{"formula": "cubic ScRu3C", "sg": "Pm-3m, No. 221", "xc": "r²SCAN", "plasma frequency ωp [eV]": 4.4, "Fermi-surface rms of the electron group velocity [×10⁶ m/s]": 0.48, "ħω_ln [meV]": 21, "root-mean-square phonon energy ħω_2 weighted by electron–phonon coupling [meV]": 27, "Eliashberg function moment 2∫ω α²F(ω) dω [meV²]": 160, "phonon energy at 50% of the integrated e-ph coupling strength λ [meV]": 19}